DFT results

Task: estimate the PBE result for Sb2B3N5 (R3m) (at 2.5 GPa).
Answer: mean density of states in a window of roughly ±0.2 eV centred on E_F 0.255 states/eV per atom

Q: What does PBEsol give for Ta2NbN3 (R32) (+3.6% biaxial strain in the (0001) plane, other dimensions held)?
A: The strain energy E_s is 67.60 meV/atom and the mean in-plane normal stress in the tension-positive convention is 26.30 GPa.